Computed values

| Formula | Symmetry | Theory | Remark | Result |
|---|---|---|---|---|
| RbCsSc2Se4 | P-6m2 | PET-MAD-S 1.6 (machine-learned potential) | - | cell volume per atom 28 A^3/atom |
| RbLiCdSe2 | No. 119 | r²SCAN+rVV10 | - | energy above hull (E_hull) 0.0 meV atom⁻¹; cohesive energy Ec 3.05 eV/atom; density ρ 4.57 g cm⁻³ |
| CsK2PuO5 | No. 71 | r2SCAN | - | average electron effective mass 5.40 mₑ |
| Ge2S3 | No. 62 | r²SCAN+SOC | The undoped crystal's own electrons and holes change the coefficient by 10 μV/K or more up to 10¹⁹ per cm³ at 600 K and up to 10¹⁹ at 900 K, and the second set's often at heavier doping and lower temperature too. Those values, of which some even have their sign reversed, hang on the gap, and on giving electrons and holes the same relaxation time. r2SCAN usually makes a gap too narrow. HSE06 gives these bands a gap of 0.99 eV | Seebeck tensor component Saa at 300 K without doping 524 μV/K; Seebeck tensor component Saa at 600 K without doping 260 μV/K; Seebeck tensor component Saa at 900 K without doping 179 μV/K; intrinsic b-axis thermopower at 300 K -597 μV/K; intrinsic b-axis thermopower at 600 K -345 μV/K; intrinsic b-axis thermopower at 900 K -246 μV/K |